Simulation summary

Ni7Ge3 [C2/c] by DFT-r2SCAN => modulus of rigidity 77 GPa, Young's modulus 203 GPa
Sr3GaAlGe2 [Imm2] by DFT-r2SCAN => CIELAB lightness L* 72, a* (CIELAB colour) -1, CIELAB yellow-blue coordinate b* -3, C*ab 3
Pb(001)/Mo2C(110) interface by r2SCAN+rVV10 => interface separation energy 2.15 J/m2, work of adhesion (capped at twice the metal surface energy) 0.93 J/m2, equilibrium contact angle 0 degrees, interface distance d_int 1.78 Å
LuMoO4 [P2/c] by r2SCANh => ΔHf -2.90 eV atom⁻¹
ZrO2/crystalline W3Hf interface, interfacial oxygen 4.5 nm⁻² by DFT-r2SCAN (remark: a learned potential made the glass) => workfunction of the detached gate metal 4.588 eV, unrelaxed work of separation 3.339 J/m2
GeI2 [P-3m1], sheet, 2 layers by DFT (LDA) => valence band maximum below the vacuum level 5.79 eV
silver aluminum selenide [P42/m] by SevenNet-0 (machine-learned potential) => bulk modulus 6 GPa
Ga2AlSb3 [I-4m2], Sb vacancy, site 2c at 0 0.5 0.25, in the growth that favours it most by r2SCAN+rVV10 with HSE06 band edges (remark: further charges may be stable) => charge-state +1 formation energy (EF at the VB maximum) 2.52 eV, charge-state 0 formation energy (EF at the VB maximum) 2.82 eV, charge-state -1 formation energy (EF at the VB maximum) 3.13 eV, charge-state -2 formation energy (EF at the VB maximum) 4.11 eV, charge-state -3 formation energy (EF at the VB maximum) 4.97 eV
La6RhPt5 [C2/m] by DFT-r2SCAN => free-carrier plasma energy without interband screening 4.63 eV, unscreened plasma energy (minimum over polarisation directions) 4.53 eV, lowest-energy plasmon 0.98 eV, width of the transparency window above the plasmon 0.00 eV, −ε1/ε2 at 633 nm 0.55, solar absorptance at zero transmittance 46 %
Ba3Cu [Cmcm] by r2SCAN+rVV10 => avg. Bader vol. (Ba) 47.3 Å^3, avg. Bader vol. (Cu) 45.9 Å^3
Li17Ag3Sn6 [P31m] by DFT-r2SCAN => mass density 4.02 g/cc
Ba2SrHf2O7 [I4/mmm], valence-band holes by r2SCAN + SOC => peak relaxation-time-normalized power factor at room temperature 27 ×10¹⁰ W/(m K² s), peak relaxation-time-normalized power factor at 600 K 37 ×10¹⁰ W/(m K² s), peak relaxation-time-normalized power factor at 900 K 42 ×10¹⁰ W/(m K² s)
lithium chromium oxide [P-3m1] by r2SCAN+U => ΔHf -2.34 eV atom⁻¹
Tl2PaU2Se6 [C2/m] by DFT-HSE06 => calculated energy band gap 1.08 eV
In2PAs [C2/m] by DFT-PBEsol => transverse acoustic velocity vT in polycrystalline form 2.326 km s⁻¹, Debye temperature from elastic constants 257.4 K
C2H6N4NaO4P [C2/c] by r2SCAN+rVV10 => ratio of bulk modulus to shear modulus 2.49, P-wave velocity VP 4.60 km s⁻¹, shear sound velocity 2.35 km s⁻¹, average speed of sound 2.63 km s⁻¹, θD 371 K, theoretical minimum κL 1.2 W/(m·K)